First-principles data

[r²SCAN+rVV10 with HSE06 band edges] InAsSe3 [Cmc21, no. 36], Fe-on-As substitution (FeAs), at the allowed chemical potentials that minimize its formation energy: formation energy with the Fermi level at midgap = 0.51 eV
[r²SCAN with HSE06 band edges] Zn4P6N12S [I-43m], As on S's site, in equilibrium with the phases into which the crystal would decompose: formation energy with the Fermi level at midgap = 0.18 eV
[r²SCAN+rVV10 with HSE06 band edges] InGeSe [R-3m], Br on Se's site, in the growth that favours it most: formation energy with the Fermi level at midgap = 0.60 eV
[r²SCAN with HSE06 band edges] Na2PdO2 [Immm, no. 71], Pd-on-Na antisite (PdNa), at the allowed chemical potentials that minimize its formation energy: formation energy with the Fermi level at midgap = 1.10 eV